DFT results

At the HSE06+D3 level, monoclinic Se2Te (space group No. 5) (remark: doubtful: it relaxed to a cell whose proportions differ from the given one's by over 8%) shows a unit cell volume of 183.9 Å³, a number of formula units Z of 2 and a volume per atom of 30.65 Å³.
According to GGA-PBEsol, Sc3In2N5 (space group C2/m) has a unit cell volume (20 atoms) of 234.3 Å³.
At the SCAN level, rock-salt PbSe (space group Fm-3m) shows a unit cell volume (Z = 4) of 233.0 Å³ and a volume per atom of 29.12 Å³.
According to GGA-PBEsol, monoclinic Ga3Al2NP4 (space group No. 8) has a unit cell volume (Z = 2) of 361.8 Å³.
At the GGA-PBEsol level, Ga3AlO6 (space group Cm) shows a unit cell volume of 206.8 Å³ and a number of formula units Z of 2.
According to GGA-PBEsol, half-Heusler TiPtSn has a unit cell volume (Z = 4) of 233.1 Å³ and a volume per atom of 19.43 Å³.
According to GGA-PBEsol, rhombohedral In5PBiSb3 (space group No. 160) has a unit cell volume (hexagonal axes) of 999.2 Å³ and a number of formula units Z of 3.
According to r2SCAN+rVV10, orthorhombic Na2AgCaBr5 (space group No. 36) has a unit cell volume (36 atoms) of 1046 Å³ and a volume per atom of 29.05 Å³.
At the r²SCAN level, monoclinic Sc5Ru (space group No. 12) shows a unit cell volume of 266.1 Å³, a number of atoms in the cell of 12 and a volume per atom of 22.18 Å³.
According to r²SCAN, triclinic SrCa7Ni4 (space group No. 1) has a unit cell volume of 358.8 Å³ and a number of formula units Z of 1.
According to r2SCAN+D4, S2O3F4 (space group P1) has a unit cell volume (Z = 2) of 264.8 Å³ and a volume per atom of 14.71 Å³.
According to r2SCAN+rVV10, orthorhombic Ni2SeO (space group No. 69) has a unit cell volume of 434.3 Å³ and a number of atoms in the cell of 32.
According to r²SCAN, PdSn2 (space group I41/acd) has a unit cell volume (48 atoms) of 1048 Å³.
According to r²SCAN, orthorhombic YIrAl (space group No. 62) has a unit cell volume of 229.1 Å³, a number of formula units Z of 4 and a volume per atom of 19.09 Å³.
At the r²SCAN level, orthorhombic Ca3Fe2O5Cl2 (space group No. 42) shows a unit cell volume of 690.2 Å³, a number of formula units Z of 4 and a volume per atom of 14.38 Å³.
According to GGA-PBEsol, HfN (space group P63/mmc) has a unit cell volume of 45.33 Å³ and a number of atoms in the cell of 4.
At the r2SCAN+rVV10 level, hexagonal La2Hg2I (space group No. 194) shows a unit cell volume of 317.0 Å³ and a number of atoms in the cell of 10.
At the r²SCAN level, tetragonal HfFeNiSi2 (space group No. 119) shows a unit cell volume of 132.3 Å³ and a number of atoms in the cell of 10.
According to DFT-LDA, Ti2AuC (space group P63/mmc) has a unit cell volume (Z = 2) of 105.7 Å³ and a volume per atom of 13.21 Å³.
At the r²SCAN level, tetragonal GeSb2S4 (space group No. 119) shows a unit cell volume of 322.5 Å³ and a number of atoms in the cell of 14.
According to GFN1-xTB (tight binding), monoclinic InAlP2 (space group No. 8) has a unit cell volume of 569.6 Å³ and a number of formula units Z of 6.
At the r²SCAN level, tetragonal Mn4Pd3Pt (space group No. 123) (remark: not the ground state) shows a unit cell volume (8 atoms) of 120.1 Å³.
At the r2SCAN+rVV10 level, triclinic CuMnO3 (space group No. 2) shows a unit cell volume (Z = 2) of 95.20 Å³.
At the r²SCAN level, hexagonal Ti3V2Sn3 (space group No. 193) shows a unit cell volume (16 atoms) of 291.7 Å³.